| compound | space group | system | functional | defect formation energy ΔH$_D$,q (q = +2, E$_F$ = E$_V$) [eV] | defect formation energy ΔH$_D$,q (q = +1, E$_F$ = E$_V$) [eV] | defect formation energy ΔH$_D$,q (q = 0, E$_F$ = E$_V$) [eV] | defect formation energy ΔH$_D$,q (q = -1, E$_F$ = E$_V$) [eV] |
|---|---|---|---|---|---|---|---|
| Zn2GeSiN4 | P21 | Eu on Zn's site, site 2a at 0.08 0 0.37, in equilibrium with the phases into which the crystal would decompose | r2SCAN with HSE06 band edges | 1.07 | 0.66 | 3.04 | 8.16 |